LDA predicts that trigonal cesium hexafluorotitanate (P$\bar{3}$m1) has a unit-cell volume (Z = 1) of 148.9 Å³.

PET-MAD-S 1.6 (machine-learned potential) predicts that tetragonal AgCd$_2$AlSe$_4$ (I$\bar{4}$2m) has a conventional cell volume (16 atoms) of 426.2 Å³.

r2SCAN+D3(BJ) gives Na2Ag2SeTe (P4mm) a volume of the unit cell of 137.7 Å³ and a number of formula units Z of 1.

GGA-PBEsol predicts that cubic cesium lead chloride has a unit-cell volume (Z = 1) of 176.6 Å³.

r2SCAN+D3(BJ) predicts that monoclinic CdSbO$_2$F (P2$_1$/m) has a cell volume V of 153.0 Å³ and a number of atoms in the cell of 10.

rSCAN predicts that beta-tin silicon (I4$_1$/amd) has a volume of the conventional unit cell (4 atoms) of 60.66 Å³.

GGA-PBEsol predicts that cubic Li$_2$BeSi (F$\bar{4}$3m) has a cell volume V (Z = 4) of 185.2 Å³.

LDA gives triclinic Mg$_2$Zn$_2$Br$_3$Cl$_5$ (P1) a unit cell volume of 266.3 Å³ and a number of formula units Z of 1.

MACE-MPA-0 (machine-learned potential) predicts that CuGaCr4S8 (F-43m) has a conventional cell volume (Z = 4) of 997.8 Å³.

HSEsol predicts that rhombohedral Ag$_{31}$Au(SO$_4$)$_8$Te$_8$ (R3) has a volume of the conventional unit cell (hexagonal axes, Z = 3) of 3929 Å³.

r²SCAN predicts that tetragonal Fe$_5$Al$_4$Si (P4/mmm) has a conventional cell volume (Z = 1) of 120.4 Å³.

HSE predicts that hexagonal CuSnBi (P6$_3$mc) has a cell volume V (Z = 2) of 150.0 Å³.

r²SCAN predicts that tetragonal LaPd$_2$GeSb (P4/nmm) has a cell volume V of 210.9 Å³ and a number of formula units Z of 2.

r2SCAN+rVV10 predicts that monoclinic Y$_6$Bi$_2$SbSe$_3$ (C2/m) has a conventional cell volume (24 atoms) of 648.5 Å³.

r2SCAN+rVV10 gives RbK2Bi (Fm-3m) a cell volume of 635.8 Å³, a number of formula units Z of 4 and a volume per atom of 39.74 Å³.

SevenNet-0+D3(BJ) (machine-learned potential) gives monoclinic bismuth niobate (C2/c) a unit cell volume (Z = 4) of 322.1 Å³ and a volume per atom of 13.42 Å³.